radium lead arsenide (RaPb2As2) [R-3m] by r2SCAN+rVV10 → layer thickness between outermost atomic planes 7.25 Å, relaxation strain of the exfoliated layer -1.5 %, bulk layer spacing d 9.71 Å, shortest interatomic distance between layers 3.63 Å
nickel manganese telluride (NiMnTe4) [P2/m] by r2SCAN+rVV10 → layer thickness between outermost atomic planes 3.06 Å, bulk layer spacing d 5.58 Å, shortest interatomic distance between layers 3.50 Å
ZrTe2S [P2_1/m] by r2SCAN+rVV10 → layer thickness between outermost atomic planes 6.74 Å, bulk layer spacing d 9.78 Å, shortest interatomic distance between layers 4.13 Å
YPSe2S2 [P-1] by r2SCAN+rVV10 → layer thickness between outermost atomic planes 5.20 Å, bulk layer spacing d 7.00 Å, shortest interatomic distance between layers 3.61 Å